Simulation summary

Mg₂RhSi₂ (P4/mbm, #127) by r²SCAN => intraband plasma frequency 3.94 eV, √⟨v_F²⟩ 7.55 ×10⁵ m/s, bulk resistivity × electron mean free path 24.4 ×10⁻¹⁶ Ω m², lowest plasma frequency ωp 3.39 eV, largest principal plasma frequency 4.87 eV, ρ0λ along the best axis 16.7 ×10⁻¹⁶ Ω m²
MoMn₅Co₆ (Immm, #71) by r²SCAN => intraband plasma frequency 3.03 eV, √⟨v_F²⟩ 2.93 ×10⁵ m/s, bulk resistivity × electron mean free path 16.9 ×10⁻¹⁶ Ω m², lowest plasma frequency ωp 2.90 eV, largest principal plasma frequency 3.22 eV, ρ0λ along the best axis 14.2 ×10⁻¹⁶ Ω m²
YScAs (I4/mmm) by r²SCAN => intraband plasma frequency 2.88 eV, √⟨v_F²⟩ 2.87 ×10⁵ m/s, bulk resistivity × electron mean free path 18.8 ×10⁻¹⁶ Ω m², lowest plasma frequency ωp 2.15 eV, largest principal plasma frequency 3.18 eV, ρ0λ along the best axis 15.6 ×10⁻¹⁶ Ω m²
Sc₆Ni₇Al₁₆ (Fm3̄m, #225) by r²SCAN => intraband plasma frequency 2.04 eV, √⟨v_F²⟩ 2.14 ×10⁵ m/s, bulk resistivity × electron mean free path 28.9 ×10⁻¹⁶ Ω m², transport spin polarisation 5 %
Sr₂Cu₂Zn₁₅ (R3̄m, #166) by r²SCAN => intraband plasma frequency 4.74 eV, √⟨v_F²⟩ 6.48 ×10⁵ m/s, bulk resistivity × electron mean free path 15.5 ×10⁻¹⁶ Ω m², lowest plasma frequency ωp 4.31 eV, largest principal plasma frequency 5.49 eV, ρ0λ along the best axis 11.9 ×10⁻¹⁶ Ω m²
K5(CN2)3 (Im-3m) by r²SCAN => intraband plasma frequency 0.88 eV, √⟨v_F²⟩ 0.79 ×10⁵ m/s, bulk resistivity × electron mean free path 62.6 ×10⁻¹⁶ Ω m², transport spin polarisation -100 %
Ag₅AuSn (C2/c, #15) by r²SCAN => intraband plasma frequency 5.68 eV, √⟨v_F²⟩ 9.11 ×10⁵ m/s, bulk resistivity × electron mean free path 14.8 ×10⁻¹⁶ Ω m², lowest plasma frequency ωp 5.23 eV, largest principal plasma frequency 6.07 eV, ρ0λ along the best axis 13.2 ×10⁻¹⁶ Ω m²
Zr₄NiPd (Cmmm, #65) by r²SCAN => intraband plasma frequency 4.35 eV, √⟨v_F²⟩ 4.53 ×10⁵ m/s, bulk resistivity × electron mean free path 12.7 ×10⁻¹⁶ Ω m², lowest plasma frequency ωp 4.24 eV, largest principal plasma frequency 4.49 eV, ρ0λ along the best axis 12.0 ×10⁻¹⁶ Ω m²
PdAg₄Au₇ (P1̄, #2) by r²SCAN => intraband plasma frequency 6.50 eV, √⟨v_F²⟩ 10.5 ×10⁵ m/s, bulk resistivity × electron mean free path 12.8 ×10⁻¹⁶ Ω m², lowest plasma frequency ωp 5.73 eV, largest principal plasma frequency 7.19 eV, ρ0λ along the best axis 10.7 ×10⁻¹⁶ Ω m²
BaPdIn₄ (Pmma, #51) by r²SCAN => intraband plasma frequency 4.02 eV, √⟨v_F²⟩ 7.29 ×10⁵ m/s, bulk resistivity × electron mean free path 23.1 ×10⁻¹⁶ Ω m², lowest plasma frequency ωp 3.69 eV, largest principal plasma frequency 4.30 eV, ρ0λ along the best axis 21.0 ×10⁻¹⁶ Ω m²
AgGa (R3̄m, #166) by r²SCAN => intraband plasma frequency 8.04 eV, √⟨v_F²⟩ 12.4 ×10⁵ m/s, bulk resistivity × electron mean free path 9.77 ×10⁻¹⁶ Ω m², lowest plasma frequency ωp 7.65 eV, largest principal plasma frequency 8.22 eV, ρ0λ along the best axis 9.38 ×10⁻¹⁶ Ω m²
Ti₅Pd₆Sn (Immm, #71) by r²SCAN => intraband plasma frequency 2.89 eV, √⟨v_F²⟩ 2.61 ×10⁵ m/s, bulk resistivity × electron mean free path 17.2 ×10⁻¹⁶ Ω m², lowest plasma frequency ωp 2.64 eV, largest principal plasma frequency 3.11 eV, ρ0λ along the best axis 16.0 ×10⁻¹⁶ Ω m²
Ba₅BiAs₂ (I4/mcm, #140) by r2SCAN+rVV10 => intraband plasma frequency 0.32 eV, √⟨v_F²⟩ 1.95 ×10⁵ m/s, bulk resistivity × electron mean free path 963 ×10⁻¹⁶ Ω m², lowest plasma frequency ωp 0.28 eV, largest principal plasma frequency 0.34 eV, ρ0λ along the best axis 885 ×10⁻¹⁶ Ω m²
Ta₂RhB₂ (P4/mbm, #127) by r²SCAN => intraband plasma frequency 3.38 eV, √⟨v_F²⟩ 3.32 ×10⁵ m/s, bulk resistivity × electron mean free path 15.3 ×10⁻¹⁶ Ω m², lowest plasma frequency ωp 3.12 eV, largest principal plasma frequency 3.86 eV, ρ0λ along the best axis 11.3 ×10⁻¹⁶ Ω m²
CaMgPt₂ (Pmmm, #47) by r²SCAN => intraband plasma frequency 6.26 eV, √⟨v_F²⟩ 10.6 ×10⁵ m/s, bulk resistivity × electron mean free path 13.9 ×10⁻¹⁶ Ω m², lowest plasma frequency ωp 5.21 eV, largest principal plasma frequency 7.19 eV, ρ0λ along the best axis 10.8 ×10⁻¹⁶ Ω m²
Fe2Pd3Pt2 (C2/m) by r²SCAN => intraband plasma frequency 4.30 eV, √⟨v_F²⟩ 4.26 ×10⁵ m/s, bulk resistivity × electron mean free path 15.1 ×10⁻¹⁶ Ω m², lowest plasma frequency ωp 4.06 eV, largest principal plasma frequency 4.69 eV, ρ0λ along the best axis 13.1 ×10⁻¹⁶ Ω m²
In₃Sb (Pmmm, #47) by r2SCAN+rVV10 => intraband plasma frequency 7.68 eV, √⟨v_F²⟩ 12.5 ×10⁵ m/s, bulk resistivity × electron mean free path 11.1 ×10⁻¹⁶ Ω m², lowest plasma frequency ωp 6.59 eV, largest principal plasma frequency 8.52 eV, ρ0λ along the best axis 9.17 ×10⁻¹⁶ Ω m²
SrY2Zn6 (P6/mmm) by r²SCAN => intraband plasma frequency 4.48 eV, √⟨v_F²⟩ 4.51 ×10⁵ m/s, bulk resistivity × electron mean free path 12.3 ×10⁻¹⁶ Ω m², lowest plasma frequency ωp 3.86 eV, largest principal plasma frequency 5.52 eV, ρ0λ along the best axis 8.44 ×10⁻¹⁶ Ω m²
Sc₃Ni₇B₂ (P6₃/mmc, #194) by r²SCAN => intraband plasma frequency 3.12 eV, √⟨v_F²⟩ 3.01 ×10⁵ m/s, bulk resistivity × electron mean free path 16.4 ×10⁻¹⁶ Ω m², lowest plasma frequency ωp 2.61 eV, largest principal plasma frequency 3.95 eV, ρ0λ along the best axis 11.6 ×10⁻¹⁶ Ω m²
HfCo₄Al₈ (I4/mmm, #139) by r²SCAN => intraband plasma frequency 3.18 eV, √⟨v_F²⟩ 3.19 ×10⁵ m/s, bulk resistivity × electron mean free path 17.0 ×10⁻¹⁶ Ω m², lowest plasma frequency ωp 2.98 eV, largest principal plasma frequency 3.28 eV, ρ0λ along the best axis 16.4 ×10⁻¹⁶ Ω m²
Si₇C (P4̄3m, #215) by r²SCAN => intraband plasma frequency 0.67 eV, √⟨v_F²⟩ 3.39 ×10⁵ m/s, bulk resistivity × electron mean free path 416 ×10⁻¹⁶ Ω m²
ordered BaMg₀.₅Zn₃.₅ (P4̄m2, #115) by r²SCAN => intraband plasma frequency 4.74 eV, √⟨v_F²⟩ 5.09 ×10⁵ m/s, bulk resistivity × electron mean free path 12.7 ×10⁻¹⁶ Ω m², lowest plasma frequency ωp 4.09 eV, largest principal plasma frequency 5.03 eV, ρ0λ along the best axis 10.9 ×10⁻¹⁶ Ω m²
NbV₄Ru₅ (P4/mmm, #123) by r²SCAN => intraband plasma frequency 3.92 eV, √⟨v_F²⟩ 3.12 ×10⁵ m/s, bulk resistivity × electron mean free path 11.7 ×10⁻¹⁶ Ω m², lowest plasma frequency ωp 1.65 eV, largest principal plasma frequency 4.66 eV, ρ0λ along the best axis 8.42 ×10⁻¹⁶ Ω m²
Ta2Ni3Al (P63/mmc) by r²SCAN => intraband plasma frequency 3.32 eV, √⟨v_F²⟩ 2.34 ×10⁵ m/s, bulk resistivity × electron mean free path 12.2 ×10⁻¹⁶ Ω m², lowest plasma frequency ωp 3.07 eV, largest principal plasma frequency 3.78 eV, ρ0λ along the best axis 10.2 ×10⁻¹⁶ Ω m²
La₁₂YAl₃ (P4/mmm, #123) by r²SCAN => intraband plasma frequency 2.82 eV, √⟨v_F²⟩ 2.82 ×10⁵ m/s, bulk resistivity × electron mean free path 19.2 ×10⁻¹⁶ Ω m², lowest plasma frequency ωp 2.51 eV, largest principal plasma frequency 2.96 eV, ρ0λ along the best axis 17.5 ×10⁻¹⁶ Ω m²
Hf₂V₂Ru (I4/mmm, #139) by r²SCAN => intraband plasma frequency 3.05 eV, √⟨v_F²⟩ 3.33 ×10⁵ m/s, bulk resistivity × electron mean free path 19.8 ×10⁻¹⁶ Ω m², lowest plasma frequency ωp 1.77 eV, largest principal plasma frequency 3.53 eV, ρ0λ along the best axis 15.0 ×10⁻¹⁶ Ω m²
NaClF₅ (Cmcm, #63) by r²SCAN => intraband plasma frequency 2.78 eV, √⟨v_F²⟩ 7.24 ×10⁵ m/s, bulk resistivity × electron mean free path 45.9 ×10⁻¹⁶ Ω m², lowest plasma frequency ωp 0.03 eV, largest principal plasma frequency 4.81 eV, ρ0λ along the best axis 15.3 ×10⁻¹⁶ Ω m²
Ti2RuPt5 (Pbam) by r²SCAN => intraband plasma frequency 3.67 eV, √⟨v_F²⟩ 3.69 ×10⁵ m/s, bulk resistivity × electron mean free path 15.2 ×10⁻¹⁶ Ω m², lowest plasma frequency ωp 3.61 eV, largest principal plasma frequency 3.72 eV, ρ0λ along the best axis 14.7 ×10⁻¹⁶ Ω m²
MnCoRhGe (F-43m) by r²SCAN => intraband plasma frequency 5.04 eV, √⟨v_F²⟩ 6.83 ×10⁵ m/s, bulk resistivity × electron mean free path 13.6 ×10⁻¹⁶ Ω m², transport spin polarisation 92 %
Ba₂Au₄Ge₅ (Fmmm, #69) by r²SCAN => intraband plasma frequency 3.71 eV, √⟨v_F²⟩ 4.72 ×10⁵ m/s, bulk resistivity × electron mean free path 20.5 ×10⁻¹⁶ Ω m², lowest plasma frequency ωp 3.09 eV, largest principal plasma frequency 4.20 eV, ρ0λ along the best axis 16.1 ×10⁻¹⁶ Ω m²
Fe₅B₂As (I4/mcm, #140) by r²SCAN => intraband plasma frequency 2.32 eV, √⟨v_F²⟩ 2.21 ×10⁵ m/s, bulk resistivity × electron mean free path 22.2 ×10⁻¹⁶ Ω m², lowest plasma frequency ωp 1.71 eV, largest principal plasma frequency 2.58 eV, ρ0λ along the best axis 18.7 ×10⁻¹⁶ Ω m²
Y₄ZrSb₅ (I4/m, #87) by r2SCAN+rVV10 => intraband plasma frequency 3.03 eV, √⟨v_F²⟩ 6.28 ×10⁵ m/s, bulk resistivity × electron mean free path 34.1 ×10⁻¹⁶ Ω m², lowest plasma frequency ωp 2.97 eV, largest principal plasma frequency 3.15 eV, ρ0λ along the best axis 31.6 ×10⁻¹⁶ Ω m²